First-principles data

According to r2SCAN+SOC, electrons as charge carriers in arsenopyrite FeAsS (remark: The undoped crystal's own electrons and holes change the coefficient by 10 μV/K or more up to 10¹⁸ per cm³ at 600 K and up to 10¹⁹ at 900 K, and the second set's often at heavier doping and lower temperature too. Those values hang on the gap, and on giving electrons and holes the same relaxation time. r2SCAN usually makes a gap too narrow) has a thermoelectric power (TEP) at 900 K with doping of 1e+18 per cubic centimetre of -152 μV/K, a thermoelectric power (TEP) at 900 K with doping of 1e+19 per cubic centimetre of -336 μV/K, a thermoelectric power (TEP) at 900 K with doping of 1e+20 per cubic centimetre of -417 μV/K and a thermoelectric power (TEP) at 900 K with doping of 1e+21 per cubic centimetre of -237 μV/K.